Computed values

According to r2SCAN meta-GGA, tetragonal VP2 (I4/mcm) has a conventional cell volume of 166.1 Å³ and a number of atoms in the cell of 12. According to optB86b-vdW, trigonal Ga3In3As2Sb4 (P3m1) has a conventional cell volume (Z = 1) of 363.6 Å³.